Simulation summary

1. Ti4La3BaO12 [P1]: r²SCAN+U √⟨u_a²⟩ of Ti at 298 K 0.061 Å, Ti rms displacement from equilibrium along b, ⟨u_b²⟩^(1/2), at 298 K 0.060 Å, √⟨u_c²⟩ of Ti at 298 K 0.061 Å, √⟨u_a²⟩ of O at 298 K 0.090 Å, O rms displacement from equilibrium along b, ⟨u_b²⟩^(1/2), at 298 K 0.084 Å, √⟨u_c²⟩ of O at 298 K 0.086 Å
2. Ru2MgO6 [P-31m]: DFT-r2SCAN √⟨u_c²⟩ of Mg at 298 K 0.080 Å, rms displacement of Mg perpendicular to c at 298 K 0.084 Å, √⟨u_c²⟩ of Ru at 298 K 0.070 Å, rms displacement of Ru perpendicular to c at 298 K 0.064 Å, √⟨u_c²⟩ of O at 298 K 0.082 Å, rms displacement of O perpendicular to c at 298 K 0.076 Å
3. ZnSrPF [P4/nmm]: DFT-r2SCAN √⟨u_c²⟩ of Sr at 298 K 0.094 Å, rms displacement of Sr perpendicular to c at 298 K 0.089 Å, √⟨u_c²⟩ of Zn at 298 K 0.107 Å, rms displacement of Zn perpendicular to c at 298 K 0.096 Å, √⟨u_c²⟩ of P at 298 K 0.090 Å, rms displacement of P perpendicular to c at 298 K 0.086 Å
4. tetragonal LaOF: DFT-r2SCAN √⟨u_c²⟩ of La at 298 K 0.066 Å, rms displacement of La perpendicular to c at 298 K 0.069 Å, √⟨u_c²⟩ of O at 298 K 0.087 Å, rms displacement of O perpendicular to c at 298 K 0.079 Å, √⟨u_c²⟩ of F at 298 K 0.093 Å, rms displacement of F perpendicular to c at 298 K 0.108 Å
5. Co3Cr4P6O24 [P-1]: r²SCAN+U √⟨u_a²⟩ of Co at 298 K 0.073 Å, Co rms displacement from equilibrium along b, ⟨u_b²⟩^(1/2), at 298 K 0.069 Å, √⟨u_c²⟩ of Co at 298 K 0.077 Å, √⟨u_a²⟩ of Cr at 298 K 0.057 Å, Cr rms displacement from equilibrium along b, ⟨u_b²⟩^(1/2), at 298 K 0.059 Å, √⟨u_c²⟩ of Cr at 298 K 0.057 Å
6. BaHf4P6O24 [R-3]: DFT-r2SCAN √⟨u_c²⟩ of O at 298 K 0.109 Å, rms displacement of O perpendicular to c at 298 K 0.110 Å
7. SrGa2Te4 [Cccm]: r²SCAN+rVV10 √⟨u_a²⟩ of Te at 298 K 0.113 Å, Te rms displacement from equilibrium along b, ⟨u_b²⟩^(1/2), at 298 K 0.117 Å, √⟨u_c²⟩ of Te at 298 K 0.116 Å
8. Tm2Na2B2TeO10 [P21/c]: DFT-r2SCAN √⟨u_a²⟩ of O at 298 K 0.084 Å, O rms displacement from equilibrium along b, ⟨u_b²⟩^(1/2), at 298 K 0.089 Å, √⟨u_c²⟩ of O at 298 K 0.082 Å
9. Bi2GdO4Cl [P4/mmm]: DFT-r2SCAN √⟨u_c²⟩ of Gd at 298 K 0.088 Å, rms displacement of Gd perpendicular to c at 298 K 0.070 Å, √⟨u_c²⟩ of Bi at 298 K 0.077 Å, rms displacement of Bi perpendicular to c at 298 K 0.075 Å, √⟨u_c²⟩ of O at 298 K 0.095 Å, rms displacement of O perpendicular to c at 298 K 0.080 Å
10. Ag2InGaS4 [I-4]: DFT-r2SCAN √⟨u_c²⟩ of Ag at 298 K 0.184 Å, rms displacement of Ag perpendicular to c at 298 K 0.174 Å, √⟨u_c²⟩ of In at 298 K 0.116 Å, rms displacement of In perpendicular to c at 298 K 0.118 Å, √⟨u_c²⟩ of Ga at 298 K 0.108 Å, rms displacement of Ga perpendicular to c at 298 K 0.109 Å
11. AgLaOS [P4/nmm]: DFT-r2SCAN √⟨u_c²⟩ of S at 298 K 0.096 Å, rms displacement of S perpendicular to c at 298 K 0.103 Å
12. Zr5Sb3S [P63/mcm]: DFT-r2SCAN √⟨u_c²⟩ of Zr at 298 K 0.090 Å, rms displacement of Zr perpendicular to c at 298 K 0.071 Å, √⟨u_c²⟩ of Sb at 298 K 0.089 Å, rms displacement of Sb perpendicular to c at 298 K 0.067 Å, √⟨u_c²⟩ of S at 298 K 0.073 Å, rms displacement of S perpendicular to c at 298 K 0.083 Å
13. CuAlZrS4 [Imma]: DFT-r2SCAN √⟨u_a²⟩ of Cu at 298 K 0.106 Å, Cu rms displacement from equilibrium along b, ⟨u_b²⟩^(1/2), at 298 K 0.112 Å, √⟨u_c²⟩ of Cu at 298 K 0.112 Å, √⟨u_a²⟩ of Al at 298 K 0.089 Å, Al rms displacement from equilibrium along b, ⟨u_b²⟩^(1/2), at 298 K 0.096 Å, √⟨u_c²⟩ of Al at 298 K 0.111 Å
14. beta-CrPO4: r²SCAN+U √⟨u_a²⟩ of Cr at 298 K 0.057 Å, Cr rms displacement from equilibrium along b, ⟨u_b²⟩^(1/2), at 298 K 0.058 Å, √⟨u_c²⟩ of Cr at 298 K 0.056 Å, √⟨u_a²⟩ of P at 298 K 0.051 Å, P rms displacement from equilibrium along b, ⟨u_b²⟩^(1/2), at 298 K 0.054 Å, √⟨u_c²⟩ of P at 298 K 0.061 Å
15. Co2BiBP2O10 [P21/m]: r²SCAN+U √⟨u_a²⟩ of B at 298 K 0.069 Å, B rms displacement from equilibrium along b, ⟨u_b²⟩^(1/2), at 298 K 0.072 Å, √⟨u_c²⟩ of B at 298 K 0.071 Å, √⟨u_a²⟩ of P at 298 K 0.066 Å, P rms displacement from equilibrium along b, ⟨u_b²⟩^(1/2), at 298 K 0.059 Å, √⟨u_c²⟩ of P at 298 K 0.063 Å
16. HfCu4Se4 [I-42m]: DFT-r2SCAN √⟨u_c²⟩ of Cu at 298 K 0.122 Å, rms displacement of Cu perpendicular to c at 298 K 0.125 Å, √⟨u_c²⟩ of Hf at 298 K 0.077 Å, rms displacement of Hf perpendicular to c at 298 K 0.075 Å, √⟨u_c²⟩ of Se at 298 K 0.100 Å, rms displacement of Se perpendicular to c at 298 K 0.098 Å
17. GaSe [C2/m]: r²SCAN+rVV10 √⟨u_a²⟩ of Ga at 298 K 0.121 Å, Ga rms displacement from equilibrium along b, ⟨u_b²⟩^(1/2), at 298 K 0.106 Å, √⟨u_c²⟩ of Ga at 298 K 0.116 Å, √⟨u_a²⟩ of Se at 298 K 0.119 Å, Se rms displacement from equilibrium along b, ⟨u_b²⟩^(1/2), at 298 K 0.100 Å, √⟨u_c²⟩ of Se at 298 K 0.112 Å
18. Nb8BaO14 [Pbam]: DFT-r2SCAN √⟨u_a²⟩ of Ba at 298 K 0.074 Å, Ba rms displacement from equilibrium along b, ⟨u_b²⟩^(1/2), at 298 K 0.078 Å, √⟨u_c²⟩ of Ba at 298 K 0.082 Å, √⟨u_a²⟩ of Nb at 298 K 0.055 Å, Nb rms displacement from equilibrium along b, ⟨u_b²⟩^(1/2), at 298 K 0.052 Å, √⟨u_c²⟩ of Nb at 298 K 0.051 Å
19. PtNiSr3O6 [R-3c]: r²SCAN+U √⟨u_c²⟩ of Sr at 298 K 0.078 Å, rms displacement of Sr perpendicular to c at 298 K 0.074 Å, √⟨u_c²⟩ of Ni at 298 K 0.072 Å, rms displacement of Ni perpendicular to c at 298 K 0.088 Å, √⟨u_c²⟩ of Pt at 298 K 0.052 Å, rms displacement of Pt perpendicular to c at 298 K 0.055 Å
20. ScMgYS4 [Imma]: DFT-r2SCAN √⟨u_a²⟩ of Y at 298 K 0.101 Å, Y rms displacement from equilibrium along b, ⟨u_b²⟩^(1/2), at 298 K 0.088 Å, √⟨u_c²⟩ of Y at 298 K 0.097 Å, √⟨u_a²⟩ of Mg at 298 K 0.099 Å, Mg rms displacement from equilibrium along b, ⟨u_b²⟩^(1/2), at 298 K 0.104 Å, √⟨u_c²⟩ of Mg at 298 K 0.101 Å
21. ScAlSe3 [Pnma]: r²SCAN+rVV10 √⟨u_a²⟩ of Sc at 298 K 0.115 Å, Sc rms displacement from equilibrium along b, ⟨u_b²⟩^(1/2), at 298 K 0.093 Å, √⟨u_c²⟩ of Sc at 298 K 0.108 Å, √⟨u_a²⟩ of Al at 298 K 0.118 Å, Al rms displacement from equilibrium along b, ⟨u_b²⟩^(1/2), at 298 K 0.099 Å, √⟨u_c²⟩ of Al at 298 K 0.112 Å
22. C3H4CuN3S [P21/c]: r²SCAN+rVV10 √⟨u_a²⟩ of S at 298 K 0.127 Å, S rms displacement from equilibrium along b, ⟨u_b²⟩^(1/2), at 298 K 0.118 Å, √⟨u_c²⟩ of S at 298 K 0.102 Å
23. BiSnSbO6 [P-31c]: DFT-r2SCAN √⟨u_c²⟩ of O at 298 K 0.089 Å, rms displacement of O perpendicular to c at 298 K 0.081 Å
24. LiCaGaF6 [P-31c]: DFT-r2SCAN √⟨u_c²⟩ of F at 298 K 0.117 Å, rms displacement of F perpendicular to c at 298 K 0.109 Å
25. Mo2TeSe3 [P3m1]: r²SCAN+rVV10 √⟨u_c²⟩ of Mo at 298 K 0.068 Å, rms displacement of Mo perpendicular to c at 298 K 0.070 Å, √⟨u_c²⟩ of Te at 298 K 0.074 Å, rms displacement of Te perpendicular to c at 298 K 0.075 Å, √⟨u_c²⟩ of Se at 298 K 0.073 Å, rms displacement of Se perpendicular to c at 298 K 0.078 Å
26. NiCaF6 [R-3]: r²SCAN+U √⟨u_c²⟩ of Ca at 298 K 0.121 Å, rms displacement of Ca perpendicular to c at 298 K 0.140 Å, √⟨u_c²⟩ of Ni at 298 K 0.096 Å, rms displacement of Ni perpendicular to c at 298 K 0.111 Å, √⟨u_c²⟩ of F at 298 K 0.160 Å, rms displacement of F perpendicular to c at 298 K 0.159 Å
27. GaNiEr3S7 [P63]: DFT-r2SCAN √⟨u_c²⟩ of S at 298 K 0.086 Å, rms displacement of S perpendicular to c at 298 K 0.088 Å
28. AuRb3Ge4 [Pmmn]: DFT-r2SCAN √⟨u_a²⟩ of Rb at 298 K 0.182 Å, Rb rms displacement from equilibrium along b, ⟨u_b²⟩^(1/2), at 298 K 0.225 Å, √⟨u_c²⟩ of Rb at 298 K 0.181 Å, √⟨u_a²⟩ of Au at 298 K 0.156 Å, Au rms displacement from equilibrium along b, ⟨u_b²⟩^(1/2), at 298 K 0.147 Å, √⟨u_c²⟩ of Au at 298 K 0.109 Å
29. RhMgLa2O6 [P21/c]: DFT-r2SCAN √⟨u_a²⟩ of Rh at 298 K 0.052 Å, Rh rms displacement from equilibrium along b, ⟨u_b²⟩^(1/2), at 298 K 0.054 Å, √⟨u_c²⟩ of Rh at 298 K 0.053 Å, √⟨u_a²⟩ of O at 298 K 0.082 Å, O rms displacement from equilibrium along b, ⟨u_b²⟩^(1/2), at 298 K 0.086 Å, √⟨u_c²⟩ of O at 298 K 0.083 Å
30. SnIn2CaO6 [R3]: DFT-r2SCAN √⟨u_c²⟩ of Ca at 298 K 0.081 Å, rms displacement of Ca perpendicular to c at 298 K 0.074 Å, √⟨u_c²⟩ of In at 298 K 0.070 Å, rms displacement of In perpendicular to c at 298 K 0.064 Å, √⟨u_c²⟩ of Sn at 298 K 0.063 Å, rms displacement of Sn perpendicular to c at 298 K 0.059 Å
31. CsAlF4·2H2O [C2/c]: DFT-r2SCAN √⟨u_a²⟩ of F at 298 K 0.128 Å, F rms displacement from equilibrium along b, ⟨u_b²⟩^(1/2), at 298 K 0.150 Å, √⟨u_c²⟩ of F at 298 K 0.144 Å
32. Mg2AlO5B [Pbam]: DFT-r2SCAN √⟨u_a²⟩ of Mg at 298 K 0.064 Å, Mg rms displacement from equilibrium along b, ⟨u_b²⟩^(1/2), at 298 K 0.063 Å, √⟨u_c²⟩ of Mg at 298 K 0.066 Å, √⟨u_a²⟩ of Al at 298 K 0.055 Å, Al rms displacement from equilibrium along b, ⟨u_b²⟩^(1/2), at 298 K 0.065 Å, √⟨u_c²⟩ of Al at 298 K 0.058 Å